SrCeI₄ (strontium cerium iodide) (#15)
functional: r2SCAN+U
average frequency weighted by the Sr partial VDOS: 83 cm^-1
average frequency weighted by the Ce partial VDOS: 93 cm^-1
average frequency weighted by the I partial VDOS: 73 cm^-1

RbK₃Au₂As₂ (rubidium potassium gold arsenide) (#6)
functional: r2SCAN+rVV10
average frequency weighted by the Rb partial VDOS: 78 cm^-1
average frequency weighted by the K partial VDOS: 104 cm^-1
average frequency weighted by the Au partial VDOS: 69 cm^-1
average frequency weighted by the As partial VDOS: 141 cm^-1

K2PdBrCl3 (Amm2)
functional: r2SCAN+rVV10
average frequency weighted by the K partial VDOS: 113 cm^-1
average frequency weighted by the Pd partial VDOS: 150 cm^-1
average frequency weighted by the Br partial VDOS: 107 cm^-1
average frequency weighted by the Cl partial VDOS: 173 cm^-1

Nd₄MnOSe₆ (#186)
functional: r²SCAN
average frequency weighted by the Nd partial VDOS: 106 cm^-1
average frequency weighted by the Mn partial VDOS: 126 cm^-1
average frequency weighted by the O partial VDOS: 374 cm^-1
average frequency weighted by the Se partial VDOS: 132 cm^-1

RbNbO₃ (rubidium niobium oxide) (#99)
functional: r²SCAN
average frequency weighted by the Rb partial VDOS: 98 cm^-1
average frequency weighted by the Nb partial VDOS: 261 cm^-1
average frequency weighted by the O partial VDOS: 406 cm^-1

SrGe₂F₆ (#15)
functional: r²SCAN
average frequency weighted by the Sr partial VDOS: 129 cm^-1
average frequency weighted by the Ge partial VDOS: 178 cm^-1
average frequency weighted by the F partial VDOS: 257 cm^-1

YMoN3 (P21/m)
functional: r²SCAN
average frequency weighted by the Y partial VDOS: 175 cm^-1
average frequency weighted by the Mo partial VDOS: 266 cm^-1
average frequency weighted by the N partial VDOS: 510 cm^-1

β-Na₂S₂
functional: r²SCAN
average frequency weighted by the Na partial VDOS: 160 cm^-1
average frequency weighted by the S partial VDOS: 196 cm^-1

AgScCr2O8 (I-4m2)
functional: r²SCAN
average frequency weighted by the Ag partial VDOS: 109 cm^-1
average frequency weighted by the Sc partial VDOS: 202 cm^-1
average frequency weighted by the Cr partial VDOS: 435 cm^-1
average frequency weighted by the O partial VDOS: 420 cm^-1

HgSbP (#156)
functional: r2SCAN+rVV10
average frequency weighted by the Hg partial VDOS: 53 cm^-1
average frequency weighted by the Sb partial VDOS: 103 cm^-1
average frequency weighted by the P partial VDOS: 211 cm^-1

BiI₂Br (#12)
functional: r2SCAN+rVV10
average frequency weighted by the Bi partial VDOS: 76 cm^-1
average frequency weighted by the I partial VDOS: 73 cm^-1
average frequency weighted by the Br partial VDOS: 89 cm^-1

Sr₂P₇Br (#198)
functional: r²SCAN
average frequency weighted by the Sr partial VDOS: 90 cm^-1
average frequency weighted by the P partial VDOS: 286 cm^-1
average frequency weighted by the Br partial VDOS: 70 cm^-1

Li₂CuW₂O₈ (lithium copper tungsten oxide) (#2)
functional: r²SCAN
average frequency weighted by the Li partial VDOS: 360 cm^-1
average frequency weighted by the Cu partial VDOS: 200 cm^-1
average frequency weighted by the W partial VDOS: 195 cm^-1
average frequency weighted by the O partial VDOS: 473 cm^-1

half-Heusler TbNiSb
functional: r²SCAN
average frequency weighted by the Tb partial VDOS: 121 cm^-1
average frequency weighted by the Ni partial VDOS: 155 cm^-1
average frequency weighted by the Sb partial VDOS: 137 cm^-1

Fe6GaSi (P4/mmm)
functional: r²SCAN
average frequency weighted by the Fe partial VDOS: 217 cm^-1
average frequency weighted by the Ga partial VDOS: 192 cm^-1
average frequency weighted by the Si partial VDOS: 290 cm^-1

CaTaWO₆ (calcium tantalum tungsten oxide) (#102)
functional: r2SCAN+U
average frequency weighted by the Ca partial VDOS: 239 cm^-1
average frequency weighted by the Ta partial VDOS: 173 cm^-1
average frequency weighted by the W partial VDOS: 184 cm^-1
average frequency weighted by the O partial VDOS: 447 cm^-1

Zr₆O (zirconium oxide) (#162)
functional: r²SCAN
average frequency weighted by the Zr partial VDOS: 150 cm^-1
average frequency weighted by the O partial VDOS: 386 cm^-1

Sr7Y6SF30 (R-3)
functional: r²SCAN
average frequency weighted by the Sr partial VDOS: 135 cm^-1
average frequency weighted by the Y partial VDOS: 197 cm^-1
average frequency weighted by the S partial VDOS: 245 cm^-1
average frequency weighted by the F partial VDOS: 276 cm^-1

LiInMo3O8 (P3m1)
functional: r2SCAN+U
average frequency weighted by the Li partial VDOS: 474 cm^-1
average frequency weighted by the In partial VDOS: 170 cm^-1
average frequency weighted by the Mo partial VDOS: 283 cm^-1
average frequency weighted by the O partial VDOS: 483 cm^-1

PtS₂ (platinum sulfide) (#166)
functional: r2SCAN+rVV10
average frequency weighted by the Pt partial VDOS: 154 cm^-1
average frequency weighted by the S partial VDOS: 299 cm^-1

BaB₂O₄ (#167)
functional: r²SCAN
average frequency weighted by the Ba partial VDOS: 97 cm^-1
average frequency weighted by the B partial VDOS: 907 cm^-1
average frequency weighted by the O partial VDOS: 506 cm^-1

CdZnSe₂ (cadmium zinc selenide) (#115)
functional: r2SCAN+rVV10
average frequency weighted by the Cd partial VDOS: 103 cm^-1
average frequency weighted by the Zn partial VDOS: 141 cm^-1
average frequency weighted by the Se partial VDOS: 155 cm^-1

Co₃MnSe₄ (cobalt manganese selenide) (#215)
functional: r²SCAN
average frequency weighted by the Co partial VDOS: 172 cm^-1
average frequency weighted by the Mn partial VDOS: 201 cm^-1
average frequency weighted by the Se partial VDOS: 151 cm^-1

TlSb₄F₁₃ (#82)
functional: r²SCAN
average frequency weighted by the Tl partial VDOS: 41 cm^-1
average frequency weighted by the Sb partial VDOS: 149 cm^-1
average frequency weighted by the F partial VDOS: 264 cm^-1